intermetallic CrAuAl2 (space group P4/mmm) by r2SCAN → absolute value of the nuclear quadrupole coupling constant of aluminum 5.26 MHz, position of the highest-frequency peak in the aluminum NQR spectrum 1.56 MHz
Ni2ZrSb (nickel zirconium antimonide) (space group P6_3/mmc) by r2SCAN → absolute value of the nuclear quadrupole coupling constant of zirconium 8.71 MHz, position of the highest-frequency peak in the zirconium NQR spectrum 2.61 MHz, electric field gradient Vzz at Sb 1.87 ×10²¹ V/m², Sb quadrupolar asymmetry parameter ηQ 0.00, absolute value of the nuclear quadrupole coupling constant of antimony 24.5 MHz, position of the highest-frequency peak in the antimony NQR spectrum 7.35 MHz
ordered AgGa0.5Al0.5 (space group Pmm2) by r2SCAN → absolute value of the nuclear quadrupole coupling constant of aluminum 5.17 MHz, position of the highest-frequency peak in the aluminum NQR spectrum 1.40 MHz
intermetallic Zr2CoRu (space group P4/mmm) by r2SCAN → absolute value of the nuclear quadrupole coupling constant of cobalt 3.86 MHz, position of the highest-frequency peak in the cobalt NQR spectrum 0.827 MHz, electric field gradient Vzz at Ru -0.38 ×10²¹ V/m², Ru quadrupolar asymmetry parameter ηQ 0.00, absolute value of the nuclear quadrupole coupling constant of ruthenium 4.18 MHz, position of the highest-frequency peak in the ruthenium NQR spectrum 1.25 MHz
intermetallic CrMn2Fe5 (space group I4/mmm) by r2SCAN → absolute value of the nuclear quadrupole coupling constant of manganese 25.9 MHz, position of the highest-frequency peak in the manganese NQR spectrum 7.76 MHz
intermetallic CaMgCu2 (space group R-3m) by r2SCAN → absolute value of the nuclear quadrupole coupling constant of magnesium 12.9 MHz, position of the highest-frequency peak in the magnesium NQR spectrum 3.88 MHz, electric field gradient Vzz at Cu 4.22 ×10²¹ V/m², Cu quadrupolar asymmetry parameter ηQ 0.00, absolute value of the nuclear quadrupole coupling constant of copper 22.4 MHz, position of the highest-frequency peak in the copper NQR spectrum 11.2 MHz
YCI (space group C2/m) by r2SCAN+rVV10 → absolute value of the nuclear quadrupole coupling constant of iodine 137 MHz, position of the highest-frequency peak in the iodine NQR spectrum 40.4 MHz
NaBaLaH6 (space group P3) by r2SCAN → absolute value of the nuclear quadrupole coupling constant of barium 0.343 MHz, position of the highest-frequency peak in the barium NQR spectrum 0.172 MHz, electric field gradient Vzz at La -8.09 ×10²¹ V/m², La quadrupolar asymmetry parameter ηQ 0.00, absolute value of the nuclear quadrupole coupling constant of lanthanum 40.3 MHz, position of the highest-frequency peak in the lanthanum NQR spectrum 8.64 MHz
intermetallic CrPd2Cu2 (space group C2/m) by r2SCAN → absolute value of the nuclear quadrupole coupling constant of palladium 50.0 MHz, position of the highest-frequency peak in the palladium NQR spectrum 14.8 MHz, electric field gradient Vzz at Cu -0.73 ×10²¹ V/m², Cu quadrupolar asymmetry parameter ηQ 0.63, absolute value of the nuclear quadrupole coupling constant of copper 3.91 MHz, position of the highest-frequency peak in the copper NQR spectrum 2.08 MHz
intermetallic TiCoAl2 (space group P4/mmm) by r2SCAN → absolute value of the nuclear quadrupole coupling constant of cobalt 19.9 MHz, position of the highest-frequency peak in the cobalt NQR spectrum 4.25 MHz, electric field gradient Vzz at Al -0.92 ×10²¹ V/m², Al quadrupolar asymmetry parameter ηQ 0.01, absolute value of the nuclear quadrupole coupling constant of aluminum 3.25 MHz, position of the highest-frequency peak in the aluminum NQR spectrum 0.976 MHz
Rb(O2)F2 (space group P-1) by r2SCAN+rVV10 → absolute value of the nuclear quadrupole coupling constant of oxygen 8.29 MHz, position of the highest-frequency peak in the oxygen NQR spectrum 2.34 MHz, electric field gradient Vzz at F 12.1 ×10²¹ V/m², F quadrupolar asymmetry parameter ηQ 0.04
HfCuGaGe (hafnium copper gallium germanide) (space group P4/nmm) by r2SCAN → absolute value of the nuclear quadrupole coupling constant of copper 0.827 MHz, position of the highest-frequency peak in the copper NQR spectrum 0.414 MHz, electric field gradient Vzz at Ga -3.68 ×10²¹ V/m², Ga quadrupolar asymmetry parameter ηQ 0.00, absolute value of the nuclear quadrupole coupling constant of gallium 15.2 MHz, position of the highest-frequency peak in the gallium NQR spectrum 7.61 MHz
Sr2BiIn3O8 (strontium bismuth indium oxide) (space group R3m) by r2SCAN → absolute value of the nuclear quadrupole coupling constant of indium 125 MHz, position of the highest-frequency peak in the indium NQR spectrum 20.0 MHz
intermetallic HfVGa (space group Imma) by r2SCAN → absolute value of the nuclear quadrupole coupling constant of vanadium 2.93 MHz, position of the highest-frequency peak in the vanadium NQR spectrum 0.622 MHz, electric field gradient Vzz at Ga 9.58 ×10²¹ V/m², Ga quadrupolar asymmetry parameter ηQ 0.39, absolute value of the nuclear quadrupole coupling constant of gallium 39.6 MHz, position of the highest-frequency peak in the gallium NQR spectrum 20.3 MHz
intermetallic SrCoPdAl5 (space group Imm2) by r2SCAN → absolute value of the nuclear quadrupole coupling constant of cobalt 11.4 MHz, position of the highest-frequency peak in the cobalt NQR spectrum 2.29 MHz, electric field gradient Vzz at Pd 0.72 ×10²¹ V/m², Pd quadrupolar asymmetry parameter ηQ 0.43, absolute value of the nuclear quadrupole coupling constant of palladium 11.5 MHz, position of the highest-frequency peak in the palladium NQR spectrum 3.34 MHz
SrCoB (strontium cobalt boride) (space group P4/nmm) by r2SCAN+rVV10 → absolute value of the nuclear quadrupole coupling constant of cobalt 21.2 MHz, position of the highest-frequency peak in the cobalt NQR spectrum 4.55 MHz, electric field gradient Vzz at B 0.87 ×10²¹ V/m², B quadrupolar asymmetry parameter ηQ 0.00, absolute value of the nuclear quadrupole coupling constant of boron 0.855 MHz, position of the highest-frequency peak in the boron NQR spectrum 0.428 MHz